Sc₂WO₆ [Pbcn, no. 60] by r2SCAN => total spin moment per formula unit 0.00 μB